Simulation summary

| Formula | Space group | Case | Theory | Remark | Result |
|---|---|---|---|---|---|
| Sr2DyCu2GaO7 | Ima2, orthorhombic | (310) facet, Cu termination above Ga, from the bulk band edges | r2SCAN meta-GGA | 4f levels left out | surface ionization energy 4.37 eV |
| W3MoSe8 | P-6m2 | - | r2SCAN with spin–orbit coupling | The undoped crystal's own electrons and holes change the coefficient by 10 μV/K or more up to 10¹⁸ per cm³ at 900 K, and the second set's often at heavier doping and lower temperature too. Those values hang on the gap, and on giving electrons and holes the same relaxation time. r2SCAN usually makes a gap too narrow. HSE06 gives these bands a gap of 1.31 eV | undoped conductivity over relaxation time (a, 600 K) 0.00071 ×10¹⁸ per Ω m s; undoped conductivity over relaxation time (a, 900 K) 0.033 ×10¹⁸ per Ω m s |
| Ta2S | - | P-for-S substitution (P_{S}) in a sheet, 1 in every 8 substituted | r2SCAN meta-GGA | doubtful | work function 4.03 eV |
| Mo2C | Pnnm, orthorhombic | (101) facet, Mo termination above C | r2SCAN meta-GGA | - | surface energy 2.54 J/m² |